Simulation summary

| formula | space group | method | result |
|---|---|---|---|
| Ca₄GeI₄ | C2/m | r²SCAN+rVV10 shifted to the HSE06 gap | n at 589 nm along the indicatrix axis 3° from the crystallographic c axis 2.87; refractive index nb at 589 nm 2.94; RI at 589 nm (almost normal to the bc plane) 2.94 |
| BiZrNbO₆ | P-31c | r²SCAN shifted to the HSE06 gap + SOC | n⊥c (λ = 589 nm) 2.47; index of refraction along c at a wavelength of 589 nm 2.41 |
| Tl₃NdY₂Se₆ | C2/m | r²SCAN+rVV10 shifted to the HSE06 gap | refractive index nb at 589 nm 2.95; refractive index at 589 nm for light polarized along a 2.95; refractive index at 589 nm normal to the ab plane 3.06 |
| Ga₂SeO₆ | P4₂/mnm | r²SCAN shifted to the HSE06 gap | n⊥c (λ = 589 nm) 2.03; index of refraction along c at a wavelength of 589 nm 2.09 |
| CsAlVF₆ | Imma | r²SCAN+U shifted to the HSE06 gap | refractive index at 589 nm for light polarized along a 1.48; refractive index nb at 589 nm 1.49; index of refraction along c at a wavelength of 589 nm 1.48 |
| Ti2VSe4 | Cm | r²SCAN shifted to the HSE06 gap | principal refractive index at 589 nm (48° from a) 3.42; refractive index n at 23° from [010] (λ = 589 nm) 3.82; n at 589 nm along the indicatrix axis 19° from the crystallographic c axis 4.08 |
| KLiSrBr₄ | P2₁/m | r²SCAN+rVV10 shifted to the HSE06 gap | refractive index nb at 589 nm 1.75; principal refractive index at 589 nm (29° from a) 1.76; n at 589 nm along the indicatrix axis 11° from the crystallographic c axis 1.77 |
| Hf₂(CN₂)N₂ | P-3m1 | r²SCAN shifted to the HSE06 gap | n⊥c (λ = 589 nm) 2.34; index of refraction along c at a wavelength of 589 nm 2.72 |
| LaAg₂O₄ | I4₁/a | r²SCAN shifted to the HSE06 gap | n⊥c (λ = 589 nm) 2.22; index of refraction along c at a wavelength of 589 nm 2.80 |
| CsNa₃PbO₄ | P-1 | r²SCAN shifted to the HSE06 gap | refractive index n at 37° from [010] (λ = 589 nm) 1.89; RI at 589 nm (almost normal to the bc plane) 1.90; n at 589 nm along the indicatrix axis 31° from the crystallographic c axis 1.91 |
| C₁₂H₆N₁₈ORb₂ | C2/c | r²SCAN+rVV10 shifted to the HSE06 gap | n at 589 nm along the indicatrix axis 19° from the crystallographic c axis 1.63; refractive index nb at 589 nm 1.69; principal refractive index at 589 nm (40° from a) 2.13 |
| CuMgCl₃ | P2₁/m | r²SCAN+rVV10 shifted to the HSE06 gap | refractive index at 589 nm normal to the ab plane 1.78; refractive index nb at 589 nm 1.84; refractive index at 589 nm for light polarized along a 1.84 |